Calculated properties

| formula | space group | system | method | result |
|---|---|---|---|---|
| TaAu | Cmme | at 20 GPa | GGA-PBEsol | softest optical mode frequency at q = 0 (negative if unstable) 60.56 cm^-1 |
| scheelite-type LuVO4 | I41/a | +2.4% biaxial strain in the (110) plane, other dimensions held | r2SCAN-L | elastic strain energy 12.63 meV per atom; average of the two in-plane principal stresses (tension taken as positive) 7.599 GPa |
| aluminum oxide | Pbcn | Ti_Al | r2SCAN with HSE06 band edges | donor level (+1/0) above E_v 4.18 eV; donor level (+1/0) below E_c 3.31 eV; acceptor level (0/-1) above E_v 6.26 eV; acceptor level (0/-1) below E_c 1.23 eV |
| Mn2PtSe6 | C2/m | at 600 K | r2SCAN+rVV10 | median group velocity of heat-carrying phonons along the direction of highest thermal conductivity 1.9 km/s; median τ of heat-carrying phonons along the κ_max direction 13 ps |